Formula	Symmetry	Theory	DOS(EF) [per eV per atom]
Mo₂Be₃B₂	C2/m	r2SCAN meta-GGA	0.25
W₃P	I4̄2m	r2SCAN meta-GGA	0.57
YBi2TaO8	Cmmm	r2SCAN meta-GGA	0.23
Pd₅Cd	Cmmm	r2SCAN meta-GGA	1.04
LaFe₄Al	Cmmm	r2SCAN meta-GGA	0.61
Ba₃Pt₈Zn	R3m	r2SCAN meta-GGA	0.35
MgNiRh₂C	P4/mmm	r2SCAN meta-GGA	0.13
Zr₂TaPt	P4/mmm	r2SCAN meta-GGA	0.78
YIr₂Ga₂	I4/mmm	r2SCAN meta-GGA	0.38
Ca6Mg5Zn	Cmmm	r2SCAN meta-GGA	0.70
Y₆PtAs₂S₃	C2/m	r2SCAN meta-GGA	0.50
Sc₂OsGa	P4/mmm	r2SCAN meta-GGA	0.33
La₃RhC₄	C2/m	r2SCAN meta-GGA	0.23
Ti₃Ir₂CuGa₂Al	Amm2	r2SCAN meta-GGA	0.23
Nb5Cu	Cmmm	r2SCAN meta-GGA	1.04
Mg3Ag2Sn	P4/mmm	r2SCAN meta-GGA	0.31
Ni₄Au₂Ge₇	C2/m	r2SCAN meta-GGA	0.29
Sc₅Ni₄Zn	P4/mmm	r2SCAN meta-GGA	0.73
Ca4Cu3Sb8	P-4m2	r2SCAN+rVV10	0.48
CaPd₃Sb	Imma	r2SCAN meta-GGA	0.27
MnNi5Zn4	P4/mmm	r2SCAN meta-GGA	0.37
In₇Sn	Fm3̄m	r2SCAN meta-GGA	0.46
Mo₃FeB₃	Cmcm	r2SCAN meta-GGA	0.41
CsNi₂F₆	Fd3̄m	r2SCAN+U	0.16